DFT results

| Compound | Space group | System | Method | Surface energy σ [J m⁻²] |
|---|---|---|---|---|
| (011) MoTe2O7 surface | P21/c, No. 14 | terminated by a half layer of O, with Te beneath | r2SCAN meta-GGA | 0.38 |
| ThNbSi3 (thorium niobium silicide) | P63/mmc, No. 194 | (10-10)-oriented surface | r2SCAN meta-GGA | 1.66 |
| LaIrSi | P213 | (100) surface, ending in Si over La | r2SCAN meta-GGA | 1.51 |
| (10-1) BiAl(BO3)2 surface | C2, No. 5 | - | r2SCAN meta-GGA | 0.89 |